First-principles data

## Ga3PN2 in Cmc2_1
DFT (PBE) results
unit cell volume: 343.0 Å³
number of formula units Z: 4

## Mo2CrMn5B2 in P4/mbm
DFT (r2SCAN) results
volume of the conventional unit cell (20 atoms): 228.4 Å³

## ZrNiAs in P6_3/mmc
DFT (r2SCAN) results
unit cell volume: 95.88 Å³
number of atoms in the cell: 6

## UPuFeRu in F-43m
DFT (r2SCAN) results
unit cell volume (Z = 4): 267.7 Å³

## Ti3SbO2 in P-3m1
r2SCAN+rVV10 results
unit cell volume: 76.97 Å³
number of atoms in the cell: 6
volume per atom: 12.83 Å³

## HgSiNBi in P3m1
DFT (PBE) results
volume of the conventional unit cell: 95.04 Å³
number of atoms in the cell: 4

## Tl2Sn2Po3 in R-3m
vdW-DF-cx results
cell volume (hexagonal axes): 719.2 Å³
number of formula units Z: 3
volume per atom: 34.25 Å³

## Ag2CdSiS2Se2 in Fmm2
DFT (PBEsol) results
unit cell volume (Z = 4): 743.3 Å³

## RbPSSe2 in Immm
PET-OMAD-S (machine-learned potential) results
cell volume: 581.7 Å³
number of atoms in the cell: 20

## NbV2O7 in Pa-3
DFT (r2SCAN) results
volume of the unit cell: 668.8 Å³
number of atoms in the cell: 40

## Ti6CrRh5 in Cmmm
DFT (r2SCAN) results
unit cell volume (Z = 2): 347.8 Å³

## MgHf3N in Pm-3m
SevenNet-0 (machine-learned potential) results
cell volume: 92.24 Å³
number of atoms in the cell: 5